Calculated properties

With G₀W₀@HSE06 with spin-orbit coupling, we obtain for Sn₂In₂BaSb₂ [R-3m, No. 166] (start: HSE06) an energy margin of the topological classification (G0W0) of 0.28 eV, a signed inversion gap at the G0W0 level (negative when bands are inverted) of -0.28 eV and a lasting inversion energy from one-shot GW of -0.28 eV.